Calculated properties

compound, symmetry, method, remark, result
CaBe5As4, "P-3m1, No. 164", PET-MAD-S 1.6 (machine-learned potential), -, volume of the unit cell 157.5 Å³; number of atoms in the cell 10
Sr2SnAgN, "P4/mmm, No. 123", GGA-PBEsol, -, volume of the unit cell 120.0 Å³; number of atoms in the cell 5
La2VMoN4, P-6m2, rSCAN, -, volume of the unit cell (8 atoms) 99.06 Å³
CsRb3Pt2Bi4, "Amm2, No. 38", r2SCAN meta-GGA, -, volume of the unit cell 777.3 Å³; number of atoms in the cell 20; volume per atom 38.86 Å³
TaNi6Sn, "P4/mmm, No. 123", BEEF-vdW, -, volume of the unit cell (Z = 1) 102.9 Å³
ScRu2In, "Fm-3m, No. 225", r2SCAN meta-GGA, -, volume of the unit cell (16 atoms) 262.6 Å³
K2CdGeS4, "C2, No. 5", r2SCAN meta-GGA, -, volume of the unit cell 431.4 Å³; number of atoms in the cell 16
Li7Ag2N3, R-3m, GGA-PBE, -, "volume of the unit cell (hexagonal axes, Z = 3) 425.9 Å³"
SnReF8, "P4/mmm, No. 123", r2SCAN meta-GGA, -, volume of the unit cell (Z = 1) 126.7 Å³; volume per atom 12.67 Å³
FeTa2O6, P42/mnm, r2SCAN meta-GGA, -, volume of the unit cell (18 atoms) 207.7 Å³
PtAs2 (platinum diarsenide), "P-3m1, No. 164", GGA-PBE, -, volume of the unit cell 56.97 Å³; number of atoms in the cell 3; volume per atom 18.99 Å³
HfTi2SiO8, "Pm, No. 6", MACE-MPA-0+D3(BJ) (machine-learned potential), -, volume of the unit cell (12 atoms) 123.5 Å³
Cr2O3F, Amm2, r2SCAN+U+rVV10, -, volume of the unit cell 118.8 Å³; number of formula units Z 2
Hf2Al3, "Fdd2, No. 43", r2SCAN meta-GGA, -, volume of the unit cell 716.4 Å³; number of atoms in the cell 40
La3VSb5, "P6_3/mcm, No. 193", PET-OMat-S (machine-learned potential), -, volume of the unit cell 495.8 Å³; number of atoms in the cell 18
Nb8NiPt3, "I4mm, No. 107", vdW-DF3-opt2, -, volume of the unit cell (24 atoms) 400.0 Å³; volume per atom 16.67 Å³
In3AlP3Sb, "R3m, No. 160", GFN1-xTB (tight binding), -, "volume of the unit cell (hexagonal axes, 24 atoms) 617.4 Å³"
Ca(OH)2, P-3m1, "PET-OMATPES (a learned potential that was trained on r2SCAN), at its own relaxed structure and not DFT's", -, volume of the unit cell 53.45 Å³; number of atoms in the cell 5
Cu2ZnSnS4 (CZTS), "I-4, No. 82", SevenNet-0 (machine-learned potential), -, volume of the unit cell 326.0 Å³; number of formula units Z 2
Nb4CN2, "I4/mmm, No. 139", PET-MAD-S 1.6 (machine-learned potential), -, volume of the unit cell 171.7 Å³; number of atoms in the cell 14; volume per atom 12.27 Å³
Mn3B, "Cmcm, No. 63", r2SCAN meta-GGA, -, volume of the unit cell (16 atoms) 172.2 Å³; volume per atom 10.76 Å³
Zn6PbS6Se, R3m, WC, -, volume of the unit cell (hexagonal axes) 912.1 Å³; number of atoms in the cell 42; volume per atom 21.72 Å³
NiCu2Al3, "Fmm2, No. 42", SevenNet-l3i5 (machine-learned potential), doubtful: it relaxed to a cell whose proportions differ from the given one's by over 8%, volume of the unit cell 330.8 Å³; number of atoms in the cell 24; volume per atom 13.79 Å³
ZnHg7SSe7, P3m1, GGA-PBEsol, -, volume of the unit cell 441.2 Å³; number of formula units Z 1; volume per atom 27.58 Å³
Ir2CuAl4, "R-3m, No. 166", HSEsol, -, volume of the unit cell (hexagonal axes) 301.1 Å³; number of formula units Z 3
ZnGeSe2, "R-3m, No. 166", GGA-PBE, -, volume of the unit cell (hexagonal axes) 252.8 Å³; number of formula units Z 3
PtO (platinum(II) oxide), "P4_2/m, No. 84", r2SCAN meta-GGA, -, volume of the unit cell (16 atoms) 194.5 Å³; volume per atom 12.16 Å³
Th2(CN2)N2, "P-3m1, No. 164", r2SCAN meta-GGA, -, volume of the unit cell (7 atoms) 114.8 Å³
BaSrMg2Zn2P4, "P2_1/m, No. 11", r2SCAN+rVV10, -, volume of the unit cell 439.4 Å³; number of formula units Z 2; volume per atom 21.97 Å³
InAlSe3, "Cc, No. 9", GGA-PBEsol, -, volume of the unit cell 533.5 Å³; number of formula units Z 4
FeSnTe2, "P-1, No. 2", GGA-PBE, -, volume of the unit cell (Z = 4) 509.4 Å³
Pb2SeSO6, Pm, SevenNet-l3i5 (machine-learned potential), -, volume of the unit cell (Z = 1) 162.4 Å³